Computed values

## WMoZr10 (space group P-1, No. 2)
PET-OMat-S (machine-learned potential) results
unit cell volume: 262.6 Å³
number of atoms in the cell: 12
volume per atom: 21.88 Å³

## V3Ta2HfC6 (space group P4/mmm, No. 123)
HSE06 results
unit cell volume (12 atoms): 122.6 Å³

## Ga6SbN2As5 (space group Cm)
PET-OMat-S (machine-learned potential) results
unit cell volume: 574.5 Å³
number of formula units Z: 2

## ScNa3Br6 (space group C2, No. 5)
r2SCAN+rVV10 results
unit cell volume: 571.0 Å³
number of formula units Z: 2